Computed values

[r2SCAN+rVV10] PdSb2 (100) (Pa-3)/TiC (100) (Fm-3m) interface: work of separation = 0.99 J/m², shortest distance across = 2.25 Å, contact potential = 0.08 eV
[r2SCAN+rVV10] TiSi2 (111) (C54 structure) covered by Ce (111) (remark: this method failed its lab check): work of separation = 2.90 J/m², work of adhesion (at most twice the metal's surface energy) = 2.87 J/m², contact angle = 0 degrees
[r2SCAN+rVV10] TiO2 (101) (rutile structure) covered by Ir (111) (remark: this method failed a lab check: a work of adhesion's change between two substrates): work of separation = 1.40 J/m², work of adhesion (at most twice the metal's surface energy) = 1.40 J/m², contact angle = 121 degrees
[r2SCAN+rVV10] PdTe2 (0001) (P-3m1)/Ba2CaWO6 (101) (I4/m) interface (remark: this method failed a lab check: work of separation): work of separation = 0.44 J/m²
[r2SCAN+rVV10] P4/mmm CoPt(001) on Fm-3m GeTe(100) (remark: this method failed a lab check: work of separation): work of separation = 2.18 J/m²
[r2SCAN+rVV10] ZrRh3 (100) (Pm-3m)/BaTiO3 (100) (P4mm) interface (remark: this method failed a lab check: work of separation): work of separation = 3.06 J/m²
[r2SCAN+rVV10] TiW (100) (Fd-3m) [bcc (100)]/NiSi3P4 (100) (I-42m) interface (remark: this method failed a lab check: work of separation): work of separation = 4.44 J/m²
[r2SCAN+rVV10] NbIr (101) (P4/mmm)/BN (110) (F-43m) interface (remark: this method failed a lab check: work of separation): work of separation = 2.22 J/m²